Calculated properties

crystal  space group  method  result
YMgZn$_{11}$  C2/m  r²SCAN  mean Bader basin volume V$_{Bader}$ of Y 16.6 Å^3; mean Bader basin volume V$_{Bader}$ of Mg 5.6 Å^3; mean Bader basin volume V$_{Bader}$ of Zn 16.5 Å^3
Ce5P4S  Immm  r²SCAN  mean Bader basin volume V$_{Bader}$ of Ce 21.3 Å^3; mean Bader basin volume V$_{Bader}$ of P 31.0 Å^3; mean Bader basin volume V$_{Bader}$ of S 28.7 Å^3
cubic rubidium borohydride  F$\bar{4}$3m  r²SCAN  mean Bader basin volume V$_{Bader}$ of Rb 28.0 Å^3; mean Bader basin volume V$_{Bader}$ of B 4.1 Å^3; mean Bader basin volume V$_{Bader}$ of H 11.6 Å^3
LiCa$_{2}$CeTe$_{4}$  P2/m  r²SCAN+rVV10  mean Bader basin volume V$_{Bader}$ of Li 4.6 Å^3; mean Bader basin volume V$_{Bader}$ of Ca 14.7 Å^3; mean Bader basin volume V$_{Bader}$ of Ce 22.4 Å^3; mean Bader basin volume V$_{Bader}$ of Te 49.1 Å^3
Ti$_{2}$MnCo$_{5}$B$_{2}$  P4/mbm  r²SCAN  mean Bader basin volume V$_{Bader}$ of Ti 9.1 Å^3; mean Bader basin volume V$_{Bader}$ of Mn 11.0 Å^3; mean Bader basin volume V$_{Bader}$ of Co 12.0 Å^3; mean Bader basin volume V$_{Bader}$ of B 7.9 Å^3
YMnPd$_{6}$  P4/mmm  r²SCAN  mean Bader basin volume V$_{Bader}$ of Y 13.0 Å^3; mean Bader basin volume V$_{Bader}$ of Mn 11.1 Å^3; mean Bader basin volume V$_{Bader}$ of Pd 17.4 Å^3
Li4P2O7  P-1  r²SCAN  mean Bader basin volume V$_{Bader}$ of Li 3.1 Å^3; mean Bader basin volume V$_{Bader}$ of P 2.8 Å^3; mean Bader basin volume V$_{Bader}$ of O 17.6 Å^3
RbK2GaI4  P2/m  r²SCAN+rVV10  mean Bader basin volume V$_{Bader}$ of Rb 28.9 Å^3; mean Bader basin volume V$_{Bader}$ of K 23.0 Å^3; mean Bader basin volume V$_{Bader}$ of Ga 27.6 Å^3; mean Bader basin volume V$_{Bader}$ of I 59.1 Å^3
La$_{3}$Cu$_{2}$Zn$_{2}$P$_{4}$  P$\bar{3}$m1  r²SCAN  mean Bader basin volume V$_{Bader}$ of La 22.2 Å^3; mean Bader basin volume V$_{Bader}$ of Cu 15.6 Å^3; mean Bader basin volume V$_{Bader}$ of Zn 13.9 Å^3; mean Bader basin volume V$_{Bader}$ of P 23.5 Å^3
LaCuMgFeO$_{6}$  Pc  r²SCAN+U  mean Bader basin volume V$_{Bader}$ of La 16.9 Å^3; mean Bader basin volume V$_{Bader}$ of Cu 8.6 Å^3; mean Bader basin volume V$_{Bader}$ of Mg 5.2 Å^3; mean Bader basin volume V$_{Bader}$ of Fe 6.8 Å^3; mean Bader basin volume V$_{Bader}$ of O 12.3 Å^3
YZn3As3  Ama2  r²SCAN  mean Bader basin volume V$_{Bader}$ of Y 15.6 Å^3; mean Bader basin volume V$_{Bader}$ of Zn 15.6 Å^3; mean Bader basin volume V$_{Bader}$ of As 28.8 Å^3
MnRu3  P63/mmc  r²SCAN  mean Bader basin volume V$_{Bader}$ of Mn 9.9 Å^3; mean Bader basin volume V$_{Bader}$ of Ru 14.7 Å^3
LaMgNi$_{4}$  F$\bar{4}$3m  r²SCAN  mean Bader basin volume V$_{Bader}$ of La 19.8 Å^3; mean Bader basin volume V$_{Bader}$ of Mg 6.2 Å^3; mean Bader basin volume V$_{Bader}$ of Ni 15.7 Å^3
YFeIrO6  P-31c  r²SCAN+U  mean Bader basin volume V$_{Bader}$ of Y 12.0 Å^3; mean Bader basin volume V$_{Bader}$ of Fe 8.1 Å^3; mean Bader basin volume V$_{Bader}$ of Ir 10.7 Å^3; mean Bader basin volume V$_{Bader}$ of O 12.2 Å^3
La5AlS4  I4/m  r²SCAN+rVV10  mean Bader basin volume V$_{Bader}$ of La 23.6 Å^3; mean Bader basin volume V$_{Bader}$ of Al 34.3 Å^3; mean Bader basin volume V$_{Bader}$ of S 28.7 Å^3
cubic Laves phase PrOs$_{2}$  -  r²SCAN  mean Bader basin volume V$_{Bader}$ of Pr 17.6 Å^3; mean Bader basin volume V$_{Bader}$ of Os 19.7 Å^3
Y$_{3}$RhZn$_{8}$  R3m  r²SCAN  mean Bader basin volume V$_{Bader}$ of Y 15.9 Å^3; mean Bader basin volume V$_{Bader}$ of Rh 22.5 Å^3; mean Bader basin volume V$_{Bader}$ of Zn 17.3 Å^3
Cu$_{2}$Sn  Fd$\bar{3}$m  r²SCAN  mean Bader basin volume V$_{Bader}$ of Cu 13.1 Å^3; mean Bader basin volume V$_{Bader}$ of Sn 19.9 Å^3
Sc$_{6}$RhPd$_{2}$  Immm  r²SCAN  mean Bader basin volume V$_{Bader}$ of Sc 14.8 Å^3; mean Bader basin volume V$_{Bader}$ of Rh 36.8 Å^3; mean Bader basin volume V$_{Bader}$ of Pd 27.8 Å^3
TiTaFe$_{2}$  P4/mmm  r²SCAN  mean Bader basin volume V$_{Bader}$ of Ti 10.0 Å^3; mean Bader basin volume V$_{Bader}$ of Ta 14.5 Å^3; mean Bader basin volume V$_{Bader}$ of Fe 15.3 Å^3
Sc4Pd2CuIn  R-3m  r²SCAN  mean Bader basin volume V$_{Bader}$ of Sc 11.6 Å^3; mean Bader basin volume V$_{Bader}$ of Pd 27.3 Å^3; mean Bader basin volume V$_{Bader}$ of Cu 22.5 Å^3; mean Bader basin volume V$_{Bader}$ of In 26.5 Å^3
RbFeAs$_{2}$O$_{7}$  P$\bar{1}$  r²SCAN+U  mean Bader basin volume V$_{Bader}$ of Rb 26.6 Å^3; mean Bader basin volume V$_{Bader}$ of Fe 7.5 Å^3; mean Bader basin volume V$_{Bader}$ of As 7.9 Å^3; mean Bader basin volume V$_{Bader}$ of O 16.0 Å^3
Ca$_{2}$Ir$_{2}$Ge$_{2}$B  C2/m  r²SCAN  mean Bader basin volume V$_{Bader}$ of Ca 13.6 Å^3; mean Bader basin volume V$_{Bader}$ of Ir 25.5 Å^3; mean Bader basin volume V$_{Bader}$ of Ge 20.7 Å^3; mean Bader basin volume V$_{Bader}$ of B 10.6 Å^3
C15 CaPt$_{2}$  -  r²SCAN  mean Bader basin volume V$_{Bader}$ of Ca 12.8 Å^3; mean Bader basin volume V$_{Bader}$ of Pt 21.6 Å^3
Y$_{12}$Si$_{5}$S$_{28}$  P1  r²SCAN  mean Bader basin volume V$_{Bader}$ of Y 14.5 Å^3; mean Bader basin volume V$_{Bader}$ of Si 5.5 Å^3; mean Bader basin volume V$_{Bader}$ of S 26.8 Å^3
Co$_{2}$NiAl$_{3}$  P4/mmm  r²SCAN  mean Bader basin volume V$_{Bader}$ of Co 18.1 Å^3; mean Bader basin volume V$_{Bader}$ of Ni 17.4 Å^3; mean Bader basin volume V$_{Bader}$ of Al 5.3 Å^3
MnNiSi  P$\bar{6}$2m  r²SCAN  mean Bader basin volume V$_{Bader}$ of Mn 10.7 Å^3; mean Bader basin volume V$_{Bader}$ of Ni 12.3 Å^3; mean Bader basin volume V$_{Bader}$ of Si 13.1 Å^3
MgRu3B4  Cmcm  r²SCAN  mean Bader basin volume V$_{Bader}$ of Mg 5.2 Å^3; mean Bader basin volume V$_{Bader}$ of Ru 15.2 Å^3; mean Bader basin volume V$_{Bader}$ of B 7.9 Å^3
Ca$_{6}$Ag$_{5}$Sb  Immm  r²SCAN  mean Bader basin volume V$_{Bader}$ of Ca 15.1 Å^3; mean Bader basin volume V$_{Bader}$ of Ag 34.6 Å^3; mean Bader basin volume V$_{Bader}$ of Sb 43.8 Å^3
V$_{8}$N  P4$_{2}$/mnm  r²SCAN  mean Bader basin volume V$_{Bader}$ of V 12.7 Å^3; mean Bader basin volume V$_{Bader}$ of N 9.6 Å^3
CdNiF$_{4}$  Cmmm  r²SCAN+U  mean Bader basin volume V$_{Bader}$ of Cd 14.0 Å^3; mean Bader basin volume V$_{Bader}$ of Ni 9.3 Å^3; mean Bader basin volume V$_{Bader}$ of F 13.9 Å^3
LiAg2VS4  I-42m  r²SCAN  mean Bader basin volume V$_{Bader}$ of Li 4.0 Å^3; mean Bader basin volume V$_{Bader}$ of Ag 21.7 Å^3; mean Bader basin volume V$_{Bader}$ of V 10.0 Å^3; mean Bader basin volume V$_{Bader}$ of S 29.1 Å^3